Computed values

r2SCAN + spin-orbit coupling predicts that hole-type charge carriers in tetragonal LaAsO4 in I41/a, #88 (remark: The holes are so heavy that they may hop rather than move in bands, which the calculation assumes) has a thermoelectric power at 600 K and a carrier density of 1e+18 cm⁻³ of 881 μV/K, a thermoelectric power at 600 K and a carrier density of 1e+19 cm⁻³ of 683 μV/K, a thermoelectric power at 600 K and a carrier density of 1e+20 cm⁻³ of 485 μV/K and a thermoelectric power at 600 K and a carrier density of 1e+21 cm⁻³ of 287 μV/K.

HSE06 gives orthorhombic BaLaON in Pca21, #29 a calculated direct band gap of 2.20 eV and a calculated electronic band gap Eg with SOC included of 2.08 eV.

r2SCAN predicts that tetragonal HfTaC2 in I41/amd, #141 has a particle elongation (Gibbs–Wulff construction) of 1.02, a flatness of the minimum-surface-energy crystal shape of 1, an area-averaged γ of the equilibrium crystal shape (ECS) of 1.73 J m-2, a nanoparticle formation energy (size 5 nm) of -0.727 eV atom⁻¹ and a Wulff crystal sphericity of 0.81.

r2SCAN predicts that monoclinic CuZnGaSe3 in Cm, #8 has a formation energy relative to the convex hull of 15 meV/atom, an E_coh per atom of 3.28 eV atom⁻¹ and a theoretical density of 5.44 g/cc.

r2SCAN gives hexagonal RbAu4In6 in P-6m2, #187 an imaginary part of the interband dielectric function at 3 eV of 8.4 and an imaginary part of the interband dielectric function at 5 eV of 3.0.

r2SCAN gives rhombohedral SrPtZnGa in R3m, #160 a real part of the dielectric function at 633 nm of -11 and an imaginary part of the dielectric function at 633 nm of 8.5.

r2SCAN + spin-orbit coupling gives monoclinic FeNi5Rh4 in C2/m, #12 a magnetocrystalline anisotropy energy per unit volume of 1.00 MJ/m³, an anisotropy energy E_ani of 0.13 meV per magnetic atom, a magnetic anisotropy field HK of 2.5 T, a hardness parameter κ of 1.11, a BH_max limit of 204 kJ/m³ and a spin magnetization of 1.01 T.

r2SCAN gives orthorhombic Mn5CuAl6 in Cmmm, #65 a magnetic moment of 0.2 μ_B/atom.

r2SCAN+rVV10 with HSE06 band edges gives an In-on-Mg antisite in monoclinic AgMg2InSe4 in Cm, #8 (site 2a at 0.23 0 0.58, in the growth that favours it most) a formation energy at the VBM for charge state +1 of -0.56 eV and a formation energy at the VBM for charge state 0 of 0.58 eV.

r2SCAN+U predicts that orthorhombic RbPb2Co2F11 in Imm2, #44 has a formation energy relative to the convex hull of 42 meV/atom and an E_form (SOC) of -2.387 eV atom⁻¹.

r2SCAN+rVV10 predicts that monoclinic La6TeSe3S2 in C2/m, #12 has a real part of the dielectric function at 633 nm of -1.5 and an imaginary part of the dielectric function at 633 nm of 2.4.

r2SCAN gives monoclinic Cu5Zn2Al2 in C2/m, #12 an absorption cross section per unit volume of a small sphere in water from 400 to 700 nm of 16 μm²/μm³ and an absorption cross section per unit volume of a small sphere in water from 700 to 1350 nm of 4.1 μm²/μm³.

r2SCAN predicts that LaMgRhSn2 in P4/nmm has a C11 of 126 GPa, a C12 of 38.2 GPa, a C13 of 60.9 GPa, a C33 of 125 GPa, a C44 of 35.9 GPa and a C66 of 26.6 GPa.

r2SCAN+rVV10 shifted to the HSE06 gap predicts that C3H12BiCl3N6S3 in Cc has a direct absorption onset at α = 1 μm⁻¹ of 4.08 eV, a calculated optical absorption onset relative to Eg of 0.05 eV, a direct absorption onset at α = 10 μm⁻¹ of 4.16 eV, an absorption coefficient at 589 nm from direct transitions of 0.00 per μm and an ideal solar cell efficiency for a 0.5 μm thick absorber with direct absorption only of 0.0 %.

r2SCAN with HSE06 band edges predicts that F replacing S in wurtzite-kesterite Cu2ZnSiS4 (site 2a at 0.62 0.14 0.99, in the growth that favours it most) has a formation energy at the VBM for charge state +1 of 0.35 eV, a formation energy at the VBM for charge state 0 of 2.92 eV, a formation energy at the VBM for charge state -1 of 4.20 eV, a formation energy at the VBM for charge state -2 of 7.64 eV and a formation energy at the VBM for charge state -3 of 10.67 eV.

r2SCAN + spin-orbit coupling predicts that rhombohedral Rb2K3InPb8 in R-3m, #166 has an energy separation of the spin-split valence bands of 0.00 meV, a valence-band spin-splitting coefficient α of 0.00 eV Å, a CB spin splitting of 0.00 meV and a coefficient α of the linear-in-k spin splitting in the conduction band of 0.00 eV Å.

r2SCAN predicts that MgFeRh in P4/nmm has a real part of the dielectric function at 633 nm of 0.13 and an imaginary part of the dielectric function at 633 nm of 26.

r2SCAN predicts that PrCoSbH in P4/nmm (remark: 4f moments left out) has a magnetic moment of 0.0 μ_B/atom.

r2SCAN gives a neutral Cu monovacancy in orthorhombic BaCuF4 in Cmc21, #36 (Cu-rich) a formation energy of 2.8 eV.

r2SCAN+rVV10 gives orthorhombic RbNaPdSb2 in Cmcm, #63 a plasma energy of 1.96 eV, an rms band velocity at the Fermi level of 4.61 ×10⁵ m/s, a λ × ρ0 of 60.7 ×10⁻¹⁶ Ω m², a lowest Drude plasma frequency of 0.38 eV, a maximum plasma frequency of 2.61 eV and a resistivity–mean free path product along the best axis of 38.1 ×10⁻¹⁶ Ω m².

HSEsol gives tetragonal ThCd16Ge15As32 in P-4, #81 a cell volume per atom of 25 Å^3/atom.

r2SCAN predicts that MgHfCoPt in F-43m has a CIELAB lightness L* of 76, a CIELAB a* (+ red, − green) of -4, a b* coordinate in CIELAB colour space of 4 and a CIE 1976 a,b chroma of 5.

r2SCAN gives hexagonal BaSr2Ag6 in P6/mmm, #191 a Sr NQCC (absolute value) of 6.17 MHz, a max. NQR freq. (Sr) of 1.03 MHz, an electric field gradient (EFG) Vzz at silver nuclei of 8.32 ×10²¹ V/m² and an EFG asymmetry parameter η at the Ag site of 0.34.

r2SCAN gives rhombohedral CaMg2WO6 in R3, #146 (remark: signs depend on the cell's orientation) a r33 (electronic contribution) of -0.97 pm/V, a r22 (electronic contribution) of 0.77 pm/V, a r13 (electronic contribution) of -0.13 pm/V, a r51 (electronic contribution) of -0.14 pm/V, a r11 (electronic contribution) of -0.08 pm/V and a r41 (electronic contribution) of 0.00 pm/V.